With PBEsol+D3, we obtain for Cd2 Hg2 Se3 Te1 [No. 160] a volume of the conventional unit cell (hexagonal axes) of 686.0 Å³, a number of formula units Z of 3 and a volume per atom of 28.58 Å³.
With PBEsol+D3, we obtain for AgInTe2 (silver indium telluride) [No. 115] a volume of the conventional unit cell (4 atoms) of 130.6 Å³ and a volume per atom of 32.64 Å³.
Calculations on TiIrP [F-43m] with DFT-r2SCAN yield a volume of the conventional unit cell (Z = 4) of 191.9 Å³ and a volume per atom of 15.99 Å³.
With SevenNet-0 (machine-learned potential), we obtain for sodium lithium zinc selenide (NaLiZnSe2) [No. 12] a volume of the conventional unit cell (Z = 4) of 455.9 Å³ and a volume per atom of 22.80 Å³.